DFT results

| formula | symmetry | case | functional | remark | result |
|---|---|---|---|---|---|
| Mg$_{3}$ZnS$_{3}$Te | #160 | at the lattice parameters of Cd$_{3}$ZnS$_{3}$Te | HSE06 | - | computed lowest direct bandgap 2.660 eV |
| Ni5Au | P4/mmm | - | OFR2 | - | cell volume per atom 11.6 Å³/atom |
| RbAgF3 | I4/mcm | - | LDA | - | electronic DOS in a window of about ±0.4 eV centered on the Fermi energy 0.261 states/eV per atom |
| Tl$_{2}$PaZr$_{2}$Se$_{6}$ | #12 | - | r²SCAN+rVV10 | - | saturation magnetisation μ_0M_s 0.11 T; DOS spin polarization at E$_{F}$ 46 % |
| LiSr$_{2}$SiO$_{4}$F | #11 | - | r²SCAN | - | electron band mass 0.49 mₑ |
| Si–Na–Al–O glass (21.9 at.% Si, 12.1 at.% Na, 6.5 at.% Al and 59.5 at.% O) | - | - | r²SCAN+rVV10 | a learned potential made the glass | volumetric mass density 2.40 g cm⁻³ |
| In$_{2}$TeS$_{4}$ | #87 | electron transport | HSE06 + spin-orbit coupling | - | Seebeck coefficient S at T = 600 K and doping concentration 1e+18 cm⁻³ -552 uV/K; Seebeck coefficient S at T = 600 K and doping concentration 1e+19 cm⁻³ -355 uV/K; Seebeck coefficient S at T = 600 K and doping concentration 1e+20 cm⁻³ -170 uV/K; Seebeck coefficient S at T = 600 K and doping concentration 1e+21 cm⁻³ -46 uV/K |
| cubic perovskite cesium magnesium fluoride | - | - | r²SCAN | - | hull distance 48 meV per atom; atomization energy per atom 4.46 eV atom⁻¹; crystal density 4.82 g cm⁻³ |
| CdZnSn$_{2}$As$_{4}$ | #82 | - | r²SCAN + spin-orbit coupling | The undoped crystal's own electrons and holes change the coefficient by 10 μV/K or more up to 10¹⁸ per cm³ at 300 K, up to 10¹⁹ at 600 K and up to 10²⁰ at 900 K, and the second set's often at heavier doping and lower temperature too. Those values, of which some even have their sign reversed, hang on the gap, and on giving electrons and holes the same relaxation time. r2SCAN usually makes a gap too narrow. HSE06 gives these bands a gap of 0.45 eV | Seebeck tensor component S$_{aa}$ at 300 K without doping -113 uV/K; Seebeck tensor component S$_{aa}$ at 600 K without doping -83 uV/K; Seebeck tensor component S$_{aa}$ at 900 K without doping -70 uV/K; c-axis Seebeck coefficient α$_{c}$ (undoped, T = 300 K) -111 uV/K; c-axis Seebeck coefficient α$_{c}$ (undoped, T = 600 K) -79 uV/K; c-axis Seebeck coefficient α$_{c}$ (undoped, T = 900 K) -65 uV/K |
| I222 Ag2BaSnSe4(010) on I-42m Ag2BaGeS4(100) | - | - | r²SCAN+rVV10 | - | separation work 0.82 J/m²; smallest cross-interface atomic separation 2.84 Å; interface dipole potential step ΔV 0.25 eV |
| Mg$_{3}$Ca | #221 | - | HSE06 | - | computed E$_{g}$ 0.00 eV |
| ordered Sr$_{0.5}$Ca$_{0.5}$Ag | #38 | - | r²SCAN | - | ρλ along the worst axis 19.5 ×10⁻¹⁶ Ω m² |
| ZrFeCoGe$_{2}$ | #119 | - | r²SCAN | - | EFG V$_{zz}$ (Co) 6.60 ×10²¹ V/m²; EFG asymmetry parameter η at the Co site 0.00; modulus of the cobalt nuclear quadrupole coupling e²Qq/h 67.0 MHz; highest NQR transition frequency for Co 14.4 MHz; EFG V$_{zz}$ (Ge) 5.29 ×10²¹ V/m²; EFG asymmetry parameter η at the Ge site 0.17 |
| Sb$_{2}$AsS$_{2}$ | #12 | self-trapped hole (STH) | r²SCAN+rVV10 | no self-trapped carrier was found | E$_{trap}$ 0.00 eV |
| TlAlSb$_{2}$ | #122 | - | HSE06+D3 | - | formation energy 0.01 eV atom⁻¹ |
| MnCrTi(PO4)3 | R3c | at 300 K | r²SCAN+U | - | upper cut-off frequency enclosing 50% of the integrated spectral thermal conductivity κ(ω) for 100 nm grains 76 1/cm; upper cut-off frequency enclosing 90% of the integrated spectral thermal conductivity κ(ω) for 100 nm grains 225 1/cm |